DFT (PBEsol) predicts that cubic boron nitride (+0.5% biaxial strain in the (001) plane) has a shear modulus (Hill average) of 382.9 GPa, a Young's modulus (Hill average) of 857.0 GPa, an energy relative to the unstrained cell of 0.771 meV/atom, a mean in-plane stress, positive in tension of 4.373 GPa and a Poisson's ratio (Hill average) of 0.119. In the lab, unstrained BN (cubic, F-43m) shows a shear modulus of 405 GPa (polycrystal, 298 K), a Young's modulus of 890 GPa and a Poisson's ratio of 0.15.
PET-OMAD-S (machine-learned potential) gives Al2Sn in I4/mmm (remark: doubtful: it relaxed to a cell whose proportions differ from the given one's by over 8%) a shear modulus (Hill average) of 11.26 GPa, a Young's modulus (Hill average) of 31.79 GPa, an elastic constant C11 of 77.26 GPa, an elastic constant C12 of 51.62 GPa, an elastic constant C13 of 53.38 GPa and an elastic constant C33 of 72.63 GPa.
PET-OMAD-S (machine-learned potential) predicts that Sn3STe2 in #164 has a shear modulus (Hill average) of 23.11 GPa, a Young's modulus (Hill average) of 59.90 GPa, an elastic constant C11 of 79.82 GPa, an elastic constant C12 of 28.13 GPa, an elastic constant C13 of 41.17 GPa and an elastic constant C33 of 60.41 GPa.
MACE-MPA-0 (machine-learned potential) gives intermetallic TiCuAl2 in #123 a shear modulus (Hill average) of 78.06 GPa, a Young's modulus (Hill average) of 194.5 GPa, an elastic constant C11 of 199.7 GPa, an elastic constant C12 of 79.40 GPa, an elastic constant C13 of 99.75 GPa and an elastic constant C33 of 189.5 GPa.
DFT (PBEsol) predicts that AlBN2 in #160 (-2% biaxial strain in the (11-20) plane) has a shear modulus (Hill average) of 140.3 GPa, a Young's modulus (Hill average) of 360.3 GPa, an energy relative to the unstrained cell of 12.28 meV/atom, a mean in-plane stress, positive in tension of -12.21 GPa and a Poisson's ratio (Hill average) of 0.284.
SevenNet-0+D3(BJ) (machine-learned potential) gives gallium yttrium nitride (GaYN2) in #156 (remark: doubtful: it relaxed to a cell whose proportions differ from the given one's by over 8%) a shear modulus (Hill average) of 30.00 GPa, a Young's modulus (Hill average) of 83.24 GPa, an elastic constant C11 of 174.0 GPa, an elastic constant C12 of 107.5 GPa, an elastic constant C13 of 111.8 GPa and an elastic constant C33 of 123.8 GPa.
PET-OMAD-S (machine-learned potential) predicts that HfMoCP in P3m1 has a shear modulus (Hill average) of 118.6 GPa, a Young's modulus (Hill average) of 300.0 GPa, an elastic constant C11 of 323.1 GPa, an elastic constant C12 of 115.1 GPa, an elastic constant C13 of 156.7 GPa and an elastic constant C33 of 441.3 GPa.
DFT (PBEsol) gives ZrSnS4 in I-4 a shear modulus (Hill average) of 5.80 GPa, a Young's modulus (Hill average) of 14.72 GPa, an elastic constant C11 of 15.50 GPa, an elastic constant C12 of 3.52 GPa and an elastic constant C13 of 13.61 GPa.
MACE-MPA-0 (machine-learned potential) gives MgCd4STe4 in Cm a shear modulus (Hill average) of 12.97 GPa, a Young's modulus (Hill average) of 34.80 GPa, a Poisson's ratio (Hill average) of 0.342, a longitudinal speed of sound in a polycrystal of 3.294 km/s, a transverse speed of sound in a polycrystal of 1.615 km/s and an elastic Debye temperature of 166.8 K.
PET-OMat-S+D3(BJ) (machine-learned potential) gives aluminum tantalum chloride (AlTaCl8) in #3 a shear modulus (Hill average) of 3.81 GPa, a Young's modulus (Hill average) of 9.60 GPa and a Poisson's ratio (Hill average) of 0.260.
SevenNet-l3i5 (machine-learned potential) predicts that barium strontium zirconium oxide (Ba2SrZr3O9) in #164 has a shear modulus (Hill average) of 85.39 GPa, a Young's modulus (Hill average) of 215.4 GPa, a Poisson's ratio (Hill average) of 0.261, a longitudinal speed of sound in a polycrystal of 6.819 km/s, a transverse speed of sound in a polycrystal of 3.877 km/s and an elastic Debye temperature of 518.0 K.
MACE-MPA-0 (machine-learned potential) gives rutile niobium dioxide a shear modulus (Hill average) of 72.64 GPa, a Young's modulus (Hill average) of 197.2 GPa, an elastic constant C11 of 298.7 GPa, an elastic constant C12 of 209.4 GPa, an elastic constant C13 of 190.9 GPa and an elastic constant C33 of 292.5 GPa. Experimentally, NbO2 (tetragonal, I41/a) has a shear modulus of 97.7 GPa (298 K, Hill average from single-crystal constants, ultrasonic pulse).
DFT (PBE) gives rock-salt calcium telluride in #225 a shear modulus (Hill average) of 23.77 GPa, a Young's modulus (Hill average) of 58.79 GPa, an elastic constant C11 of 83.06 GPa, an elastic constant C12 of 14.35 GPa and an elastic constant C44 of 18.50 GPa.
PET-OMAD-S (machine-learned potential) predicts that KMgSb in P4/nmm has a shear modulus (Hill average) of 14.45 GPa, a Young's modulus (Hill average) of 35.85 GPa, an elastic constant C11 of 50.95 GPa, an elastic constant C12 of 9.32 GPa, an elastic constant C13 of 13.26 GPa and an elastic constant C33 of 35.36 GPa.
DFT (LDA) gives tin silicide (SnSi7) in #25 a shear modulus (Hill average) of 58.69 GPa, a Young's modulus (Hill average) of 144.0 GPa, a Poisson's ratio (Hill average) of 0.227, a Vickers hardness (empirical estimate) of 8.861 GPa and a longitudinal speed of sound in a polycrystal of 7.295 km/s.
PET-OMat-S (machine-learned potential) gives yttrium indium nitride (YInN2) in #166 a shear modulus (Hill average) of 89.90 GPa, a Young's modulus (Hill average) of 225.9 GPa, an elastic constant C11 of 295.1 GPa, an elastic constant C12 of 95.20 GPa, an elastic constant C13 of 80.91 GPa and an elastic constant C33 of 288.3 GPa.